Within MACE-MPA-0 (machine-learned potential), AgAl$_6$CuNb$_4$ in C2/m, No. 12 is found to have a lowest zone-center optical phonon frequency (negative if imaginary) of 77.09 1/cm.
Ag$_2$MgSe$_4$Si in I$\bar{4}$, No. 82 was studied in PET-OMat-S (machine-learned potential), where its lowest zone-center optical phonon frequency (negative if imaginary) equals 29.01 1/cm, its average κ$_L$ at room temperature equals 0.570 W/m·K, its lattice thermal conductivity perpendicular to the c axis at room temperature equals 0.574 W/m·K, its lattice contribution to the c-axis thermal conductivity at room temperature equals 0.562 W/m·K and its Tr(κ$_L$)/3 at room temperature with zero isotopic mass variance equals 0.578 W/m·K.
Within LDA, ordered Cs$_{0.5}$K$_{0.5}$HI$_2$ in I422, No. 97 (at 0.5 GPa) is found to have a lowest zone-center optical phonon frequency (negative if imaginary) of 15.26 1/cm.
WP2 in C2/m (+1.5% biaxial strain in the (100) plane) was studied in PET-OMat-S (machine-learned potential), where its lowest zone-center optical phonon frequency (negative if imaginary) equals 133.7 1/cm.
Within r2SCAN, ordered In$_{0.25}$Al$_{0.75}$As in Pmm2, No. 25 is found to have a lowest zone-center optical phonon frequency (negative if imaginary) of 64.83 1/cm, an average high-frequency dielectric constant of 8.978 and a directionally averaged long-wavelength refractive index of 2.996.
Within PBEsol, As$_2$Rh$_2$Sr in I4/mmm, No. 139 ([001] axis strained uniaxially by +1.2%) is found to have a lowest zone-center optical phonon frequency (negative if imaginary) of 97.39 1/cm.
ClLi$_2$O$_6$Sc in R$\bar{3}$, No. 148 was studied in PBEsol, where its lowest zone-center optical phonon frequency (negative if imaginary) equals 153.6 1/cm.
ordered Ga$_{0.875}$Al$_{0.125}$As$_{0.875}$P$_{0.125}$ in R3m, No. 160 was studied in PET-MAD-S 1.6+D3(BJ) (machine-learned potential), where its lowest zone-center optical phonon frequency (negative if imaginary) equals 31.60 1/cm.
ordered Cd$_{0.8}$Zn$_{0.2}$Te in Imm2, No. 44 was studied in r2SCAN, where its lowest zone-center optical phonon frequency (negative if imaginary) equals 30.53 1/cm, its average κ$_L$ at room temperature equals 4.318 W/m·K and its Tr(κ$_L$)/3 at room temperature with zero isotopic mass variance equals 4.375 W/m·K.
Within HSE06, Ca$_2$MoO$_5$ in C2, No. 5 (at 9 GPa) is found to have a lowest zone-center optical phonon frequency (negative if imaginary) of 162.9 1/cm.
Within PBEsol, ordered Ti$_2$Mo$_{0.5}$W$_{0.5}$C$_2$ in Pm, No. 6 (under biaxial strain of -1.5% in the (001) plane) is found to have a lowest zone-center optical phonon frequency (negative if imaginary) of 134.9 1/cm.
AlAsSiSe in P3m1 (+1% uniaxial strain along [11-20]) was studied in optB88-vdW, where its lowest zone-center optical phonon frequency (negative if imaginary) equals 67.20 1/cm.